With HSE06, we obtain for orthorhombic Ta₂Fe₂Ir₃Rh (No. 69) a formation energy per atom of -0.64 eV atom⁻¹.
With PBEsol, we obtain for tetragonal CuIn₂PSe₂ (No. 119) a formation energy per atom of -0.34 eV atom⁻¹.